DFT results

Compound & Symmetry & Functional & Result \\
\hline
TaCo & Pmma & PBEsol & cell volume V (Z = 2) 54.77 Å³; volume per atom 13.69 Å³ \\
In$_{2}$Ir & Fm-3m, No. 225 & MS-PBEl & volume of the unit cell (Z = 4) 255.6 Å³ \\
SnIn$_{2}$Se & I-42d, No. 122 & r2SCAN+rVV10 & cell volume V 521.0 Å³; number of atoms in the cell 16 \\
Au$_{2}$PtY & I4/mmm, No. 139 & r2SCAN & volume of the unit cell (Z = 2) 150.1 Å³ \\
AlAg$_{3}$Sr$_{3}$ & C2/m, No. 12 & r2SCAN & unit cell volume 815.4 Å³; number of formula units Z 4 \\
Zr$_{2}$VCN$_{2}$ & Immm, No. 71 & PBE & volume of the conventional unit cell 136.2 Å³; number of formula units Z 2 \\
MgCdHg8S8Se2 & C2 & MACE-MPA-0 (machine-learned potential) & unit-cell volume 1096 Å³; number of atoms in the cell 40 \\
BiCuK$_{2}$Cl$_{6}$ & Fm-3m, No. 225 & rev-vdW-DF2 & unit cell volume (Z = 4) 1125 Å³ \\